Computed values

We ran r2SCAN on NbRh6Ga5 (space group Immm) and found that its interband part of Im ε(ω) at a photon energy of 3 eV is 18 and its interband part of Im ε(ω) at a photon energy of 5 eV is 9.3.